lanthanum palladium tin antimonide LaPd2SnSb (space group P4/nmm)
functional: r²SCAN
permittivity at 633 nm (ε1): -1.8
permittivity at 633 nm (ε2): 16

Mg2 N1 Sb1 (space group P6_3/mmc)
functional: r²SCAN
volume: 16.7 Å³ per atom

O7 Si2 V1 Zr1 (space group C2)
functional: r2SCAN+U
elastic constant (C46): 19.7 GPa

Ru5Rh3 intermetallic (space group Amm2)
functional: MACE-MPA-0 (machine-learned potential)
lowest optical phonon at the zone centre (negative if imaginary): 113.6 cm⁻¹

niobium cobalt silicide Nb4CoSi (space group P4/mcc), (102) face, ISPIN = 1
functional: PBEsol
work function: 3.93 eV

indium chromium vanadium telluride InCr3VTe8 (space group R3m), (01-12) face, outermost layer 2 Te, subsurface Cr2Te2
functional: r2SCAN+rVV10
work function: 5.28 eV

calcium magnesium oxide Ca3MgO (space group Pm-3m)
functional: r²SCAN
mean Bader basin volume (Ca): 16.6 Å³
mean Bader basin volume (Mg): 54.2 Å³
mean Bader basin volume (O): 18.0 Å³

lanthanum palladium zinc silicide La2Pd4ZnSi3 (space group P-4m2)
functional: r²SCAN
nearest neighbours (Pd–Si): 2.45 Å
nearest neighbours (Pd–Zn): 2.51 Å
nearest neighbours (La–Pd): 3.27 Å